Calculated properties

Rb5EuMo4O16 (P2/m); DFT (r2SCAN); minimum molybdenum–oxygen bond distance d_min: 1.73 Å; minimum europium–oxygen bond distance d_min: 2.31 Å; minimum rubidium–oxygen bond distance d_min: 2.72 Å
AuLi2NaO2 (Pnnm, orthorhombic); DFT (r2SCAN); minimum lithium–oxygen bond distance d_min: 1.91 Å; minimum gold–oxygen bond distance d_min: 2.02 Å; minimum sodium–oxygen bond distance d_min: 2.43 Å
AlPtRh2 (Cmmm, orthorhombic); DFT (r2SCAN); minimum rhodium–aluminum bond distance d_min: 2.68 Å; minimum rhodium–platinum bond distance d_min: 2.68 Å
CuPt2Fe (I4/mmm, tetragonal); DFT (r2SCAN); minimum iron–platinum bond distance d_min: 2.65 Å; minimum platinum–copper bond distance d_min: 2.65 Å
vanadium digermanide (I4/mmm, tetragonal); DFT (r2SCAN); minimum Ge–Ge interatomic distance: 2.63 Å; minimum vanadium–germanium bond distance d_min: 2.65 Å
CH3N5 (P212121); r2SCAN+rVV10; minimum hydrogen–nitrogen bond distance d_min: 1.01 Å; minimum N–N interatomic distance: 1.28 Å; minimum carbon–nitrogen bond distance d_min: 1.33 Å
alpha-niobium oxyphosphate; DFT (r2SCAN); minimum phosphorus–oxygen bond distance d_min: 1.53 Å; minimum niobium–oxygen bond distance d_min: 1.76 Å
RbH2PO3Se (Cm); DFT (r2SCAN); minimum hydrogen–oxygen bond distance d_min: 1.01 Å; minimum phosphorus–oxygen bond distance d_min: 1.52 Å; minimum phosphorus–selenium bond distance d_min: 2.13 Å; minimum rubidium–oxygen bond distance d_min: 3.09 Å
RbTlW2O8 (P-3m1); DFT (r2SCAN); minimum tungsten–oxygen bond distance d_min: 1.74 Å; minimum thallium–oxygen bond distance d_min: 2.21 Å; minimum rubidium–oxygen bond distance d_min: 3.01 Å
IrNiTi4 (P4/mmm, tetragonal); DFT (r2SCAN); minimum titanium–nickel bond distance d_min: 2.62 Å; minimum titanium–iridium bond distance d_min: 2.68 Å
ordered Ba0.5Ca0.5AgBi (P-3m1, trigonal); r2SCAN+rVV10; minimum silver–bismuth bond distance d_min: 2.86 Å; minimum calcium–silver bond distance d_min: 3.23 Å; minimum barium–bismuth bond distance d_min: 3.60 Å
hexagonal perovskite rubidium magnesium hydride; DFT (r2SCAN); minimum magnesium–hydrogen bond distance d_min: 2.00 Å; minimum rubidium–hydrogen bond distance d_min: 2.94 Å
Ce2Br2Cl3 (C2/m, monoclinic); r2SCAN+U; minimum cerium–chlorine bond distance d_min: 2.94 Å; minimum cerium–bromine bond distance d_min: 3.18 Å
AgPt3Sr2Sb4 (P-4m2, tetragonal); DFT (r2SCAN); minimum platinum–antimony bond distance d_min: 2.64 Å; minimum silver–antimony bond distance d_min: 2.77 Å; minimum strontium–antimony bond distance d_min: 3.52 Å
Pd3Li2O4 (Immm, orthorhombic); DFT (r2SCAN); minimum palladium–oxygen bond distance d_min: 2.03 Å; minimum lithium–oxygen bond distance d_min: 2.12 Å
C22H27Cl2NPb (C2, monoclinic); r2SCAN+rVV10; minimum hydrogen–carbon bond distance d_min: 1.08 Å; minimum C–C interatomic distance: 1.39 Å; minimum nitrogen–carbon bond distance d_min: 1.49 Å; minimum lead–carbon bond distance d_min: 2.22 Å; minimum hydrogen–chlorine bond distance d_min: 2.54 Å